Calculated properties

crystal & symmetry & system & functional & remark & donor level (+1/0) above E$_{v}$ [eV] & donor level (+1/0) below E$_{c}$ [eV] & acceptor level (0/−1) above E$_{v}$ [eV] & acceptor level (0/−1) below E$_{c}$ [eV] & double acceptor level (−1/−2) above E$_{v}$ [eV] & double acceptor level (−1/−2) below E$_{c}$ [eV] \\
\hline
cristobalite-type BPO$_{4}$ & I-4 & O$_\text{i}$ & r2SCAN with HSE06 band edges & further charges may be stable & 1.68 & 7.84 & 4.81 & 4.71 & 6.14 & 3.37 \\